crystal, space group, functional, result
Ti₆CrIr₅, No. 65, HSE, unit cell volume (Z = 2) 347.8 Å³
Pt₃AlSi₅, No. 15, r²SCAN, unit cell volume 574.6 Å³; number of formula units Z 4
Cr₃Te₄, No. 12, SevenNet-0 (machine-learned potential), unit cell volume 345.9 Å³; number of atoms in the cell 14
Sc3Y2GaN6, P-6m2, GGA-PBEsol, unit cell volume (12 atoms) 169.9 Å³
Mg₂Pt₅Si, No. 55, r²SCAN, unit cell volume (Z = 2) 235.0 Å³
Ag₄AlGa₃Se₄Te₄, No. 5, GGA-PBEsol, unit cell volume 862.6 Å³; number of atoms in the cell 32; volume per atom 26.96 Å³
CsRb₂Na₃P₂, No. 166, r2SCANh, "unit cell volume (hexagonal axes, 24 atoms) 866.9 Å³"
A15 trivanadium silicide, No. 223, MS2, unit cell volume 102.1 Å³; number of atoms in the cell 8
omeiite (OsAs2), Pnnm, rSCAN, unit cell volume (6 atoms) 102.5 Å³; volume per atom 17.08 Å³
LiH₂N, No. 138, MACE-MPA-0+D3(BJ) (machine-learned potential), unit cell volume 117.9 Å³; number of atoms in the cell 16; volume per atom 7.371 Å³
HZO, No. 7, SevenNet-l3i5 (machine-learned potential), unit cell volume 138.6 Å³; number of atoms in the cell 12
Ag₃VSe₄, No. 31, r2SCAN+rVV10, unit cell volume (Z = 2) 395.5 Å³
tellurium disulfide, No. 5, rVV10, unit cell volume 161.2 Å³; number of formula units Z 2; volume per atom 26.87 Å³
HfAuCuAl, No. 216, GGA-PBEsol, unit cell volume 257.8 Å³; number of formula units Z 4; volume per atom 16.11 Å³
La4RhPt, P21/m, r²SCAN, unit cell volume (Z = 2) 357.0 Å³
Sc₂Rh₄Ag₂B, No. 139, GGA-PBEsol, unit cell volume 261.7 Å³; number of formula units Z 2
AuScBrI₃, No. 1, optB88-vdW, unit cell volume 237.1 Å³; number of formula units Z 1
Sn₅Si₂Ge, No. 121, GGA-PBEsol, unit cell volume 466.9 Å³; number of atoms in the cell 16; volume per atom 29.18 Å³
PbCd3S4, R3m, GGA-PBEsol, unit cell volume (hexagonal axes) 645.9 Å³; number of atoms in the cell 24
Co4Ni3Cu, Pmmm, EAM (force field), unit cell volume (Z = 1) 89.02 Å³
Pd₅Au₃, No. 65, PET-MAD-S 1.6 (machine-learned potential), unit cell volume 255.7 Å³; number of atoms in the cell 16; volume per atom 15.98 Å³
Rb₆AgF₁₂, No. 148, r²SCAN, unit cell volume (hexagonal axes) 1234 Å³; number of formula units Z 3
Ag₂HfTiO₂(AsO₄)₂, No. 33, r2SCAN+rVV10, unit cell volume (64 atoms) 913.9 Å³
In₂AsSb, No. 31, r²SCAN, unit cell volume 254.1 Å³; number of formula units Z 2